Calculated properties

Calculations on the zirconium selenide Zr3Se2 (I4/mmm) with LDA yield a unit-cell volume (Z = 2) of 203.5 Å³.
Calculations on cubic spinel CaFe2O4 with r2SCAN+U+rVV10 yield a unit-cell volume (Z = 8) of 677.6 Å³.
Calculations on intermetallic HoPt7 (Fm-3m) with r²SCAN yield a unit-cell volume (Z = 4) of 515.2 Å³.
With HSE06, we obtain for ScZrN2 (C2/m) a unit-cell volume of 92.47 Å³ and a number of formula units Z of 2.
With r²SCAN, we obtain for the scandium niobium oxide Sc3NbO (Pm-3m) a unit-cell volume (5 atoms) of 86.70 Å³.
With r²SCAN, we obtain for the hafnium cobalt hydride HfCoH3 (Cmcm) a unit-cell volume (Z = 4) of 154.2 Å³.
Calculations on As1 Cd1 In1 S1 (R3m) with PBEsol yield a unit-cell volume (hexagonal axes) of 319.1 Å³ and a number of formula units Z of 3.
Calculations on intermetallic WCoGa8 (Pm-3m) with r²SCAN yield a unit-cell volume of 180.2 Å³, a number of formula units Z of 1 and a volume per atom of 18.02 Å³.
Calculations on NbFe8Al3 (P3m1) with r²SCAN yield a unit-cell volume (12 atoms) of 155.0 Å³ and a volume per atom of 12.92 Å³.
Calculations on the titanium palladium germanide TiPdGe (F-43m) with SevenNet-0 (machine-learned potential) yield a unit-cell volume of 211.9 Å³, a number of atoms in the cell of 12 and a volume per atom of 17.66 Å³.
With optB86b-vdW, we obtain for As3 Nb4 Te2 (R3m) a unit-cell volume (hexagonal axes) of 550.0 Å³ and a number of atoms in the cell of 27.
Calculations on the cesium copper iodide CsCu2I3 (Cmcm) with r2SCAN+rVV10 yield a unit-cell volume (Z = 4) of 813.4 Å³.
Calculations on Ga2Ge2O7 (P21/c) with r²SCAN yield a unit-cell volume (22 atoms) of 262.7 Å³.
Calculations on intermetallic Au7Co (Fm-3m) with HISS (remark: not the ground state) yield a unit-cell volume (32 atoms) of 546.4 Å³ and a volume per atom of 17.08 Å³.
With r²SCAN, we obtain for the titanium iridium nickel germanide TiIrNiGe (I-4m2) a unit-cell volume of 108.1 Å³, a number of atoms in the cell of 8 and a volume per atom of 13.51 Å³.
With AM05, we obtain for the tungsten nitride WN (P6_3/mmc) a unit-cell volume (8 atoms) of 79.87 Å³ and a volume per atom of 9.983 Å³.
Calculations on As1 Na2 Sb1 Se4 (P1) with r2SCAN+rVV10 yield a unit-cell volume of 212.2 Å³, a number of formula units Z of 1 and a volume per atom of 26.53 Å³.
With r²SCAN, we obtain for intermetallic Fe8RuNi (P3m1) a unit-cell volume (10 atoms) of 122.4 Å³.
Calculations on intermetallic WMo2Mn (F-43m) with r²SCAN yield a unit-cell volume (16 atoms) of 231.3 Å³.
Calculations on Mg2Si (Fm-3m) with r2SCAN+D3(BJ) yield a unit-cell volume (12 atoms) of 248.6 Å³ and a volume per atom of 20.72 Å³.
Calculations on Ca3Zn7Si5 (I4mm) with r²SCAN yield a unit-cell volume of 536.4 Å³, a number of formula units Z of 2 and a volume per atom of 17.88 Å³.
Calculations on the barium magnesium gallium silicide BaMg4Ga2Si (P4/mmm) with r²SCAN yield a unit-cell volume of 191.4 Å³, a number of atoms in the cell of 8 and a volume per atom of 23.92 Å³.
Calculations on Be1 Cd4 S1 Se4 (R3m) with PET-OMAD-S+D3(BJ) (machine-learned potential) yield a unit-cell volume (hexagonal axes, Z = 3) of 730.3 Å³.
With r²SCAN, we obtain for intermetallic FeCo4Ga (P3m1) a unit-cell volume of 68.46 Å³ and a number of formula units Z of 1.
With rMS-RPBEl, we obtain for the magnesium silver arsenide MgAgAs (P4/nmm) a unit-cell volume of 115.1 Å³ and a number of formula units Z of 2.
Calculations on TiIrRhCu (Pmmm) with PBEsol yield a unit-cell volume (4 atoms) of 53.44 Å³ and a volume per atom of 13.36 Å³.
Calculations on intermetallic ScTa4Ru5 (P4/mmm) with r²SCAN yield a unit-cell volume (Z = 1) of 158.6 Å³.
With LDA, we obtain for the gold gallium telluride AuGaTe2 (P-6m2) a unit-cell volume of 367.4 Å³ and a number of formula units Z of 3.
Calculations on intermetallic Zr3Mn3Sn2 (P-6m2) with AM05 yield a unit-cell volume of 147.5 Å³ and a number of formula units Z of 1.
Calculations on Ge3 Si5 (P3m1) with PBEsol yield a unit-cell volume of 168.6 Å³, a number of atoms in the cell of 8 and a volume per atom of 21.08 Å³.
With r²SCAN, we obtain for intermetallic Sc3Zn2Al (Cmmm) a unit-cell volume (12 atoms) of 225.0 Å³.
With rVV10, we obtain for S3 Sn2 Te1 (C2/m) (remark: doubtful: it relaxed to a cell whose proportions differ from the given one's by over 8%) a unit-cell volume of 627.6 Å³ and a number of formula units Z of 4.